Computed values

## Sr3Si0.875Ge0.125O in Pnma, random alloy
HSE06 results
calculated band gap including spin-orbit coupling: 0.67 eV
calculated bowing constant of the band gap: 0.10 eV
bowing parameter b (with SOC): 0.21 eV

## Ca2Au3Sb in #25
r2SCAN results
calculated band gap including spin-orbit coupling: 0.00 eV

## InHfSe2 in #160
r2SCAN+rVV10 results
calculated band gap including spin-orbit coupling: 0.00 eV

## Fe3ZnSb12 in #148
r2SCAN results
calculated band gap including spin-orbit coupling: 0.00 eV

## PtSnP in #14
r2SCAN results
calculated band gap including spin-orbit coupling: 0.00 eV

## Rb2Tl2Cl5 in #46
r2SCAN+rVV10 results
calculated band gap including spin-orbit coupling: 0.00 eV

## Sc6SbSe4 in #63
r2SCAN results
calculated band gap including spin-orbit coupling: 0.00 eV

## Sc5Ni2Sn in #140
r2SCAN results
calculated band gap including spin-orbit coupling: 0.00 eV

## Zr3TlIn2 in #123
r2SCAN results
calculated band gap including spin-orbit coupling: 0.00 eV

## Ca3Sn4Te8 in C2/m
HSE06 results
calculated band gap including spin-orbit coupling: 0.00 eV

## FePt5P in #123
r2SCAN results
calculated band gap including spin-orbit coupling: 0.00 eV

## Fe2IrPt2 in #71
r2SCAN results
calculated band gap including spin-orbit coupling: 0.00 eV

## Tl2Ba2CuO6 in Cmce
r2SCAN results
calculated band gap including spin-orbit coupling: 0.00 eV

## W(S0.7425Te0.2575)2 in #160, chemically disordered alloy
HSE06 results
calculated band gap including spin-orbit coupling: 1.47 eV
calculated minimum vertical gap between the valence and conduction bands: 2.00 eV
calculated bowing constant of the band gap: -0.20 eV

## Pt8In2Sb in #123
r2SCAN results
calculated band gap including spin-orbit coupling: 0.00 eV

## HfTi2Se6 in #162
r2SCAN+rVV10 results
calculated band gap including spin-orbit coupling: 0.00 eV

## Ca23HfSn4O32 in #38
r2SCANh results
calculated band gap including spin-orbit coupling: 2.35 eV
crystallographic density Dx: 4.02 g/cc
formation energy with respect to competing phases: 76 meV/atom

## NiPtTe3 in #166
r2SCAN+rVV10 results
calculated band gap including spin-orbit coupling: 0.00 eV

## MgSn3Te4 in #123
HSE06 results
calculated band gap including spin-orbit coupling: 0.00 eV

## Hf3TiSn4O12 in Pm
r2SCANh results
calculated band gap including spin-orbit coupling: 3.30 eV
crystallographic density Dx: 7.48 g/cc
formation energy with respect to competing phases: 154 meV/atom

## AgZnSb in #39
HSE06 results
calculated band gap including spin-orbit coupling: 0.00 eV

## Ba2MgAg3Sb4 in #115
r2SCAN+rVV10 results
calculated band gap including spin-orbit coupling: 0.00 eV

## Ni5InAs in P4/mmm
HSE06 results
calculated band gap including spin-orbit coupling: 0.00 eV

## IrAu2Sn6 in #71
r2SCAN results
calculated band gap including spin-orbit coupling: 0.00 eV

## Ca2Ag3AuGa4 in #115
r2SCAN results
calculated band gap including spin-orbit coupling: 0.00 eV

## MgFeIr2 in P4/mmm
r2SCAN results
calculated band gap including spin-orbit coupling: 0.00 eV

## Ti4PtN2 in #63
r2SCAN results
calculated band gap including spin-orbit coupling: 0.00 eV

## Mg14ZnBi in #187
r2SCAN results
calculated band gap including spin-orbit coupling: 0.00 eV

## Ti4Co7Sn6 in R-3m
r2SCAN results
calculated band gap including spin-orbit coupling: 0.00 eV

## W5Mo4Cr in #123
r2SCAN results
calculated band gap including spin-orbit coupling: 0.00 eV

## SrCu6Sn6 in #71
r2SCAN results
calculated band gap including spin-orbit coupling: 0.00 eV

## Ba3La3ScTe8 in #166
r2SCAN+rVV10 results
calculated band gap including spin-orbit coupling: 0.00 eV